Computed values

According to r²SCAN, Ni₆AuZnN₂ (Fm-3m) has an interband ε2 (0.5 eV) of 67, an interband ε2 (0.75 eV) of 41, an interband ε2 (1 eV) of 16, an interband ε2 (1.25 eV) of 14, an interband ε2 (1.5 eV) of 12 and an interband ε2 (2 eV) of 7.6.
According to r²SCAN, Mg2Pd3Al2 (R-3m) has an interband ε2 (3 eV) of 5.4 and an interband ε2 (5 eV) of 5.3.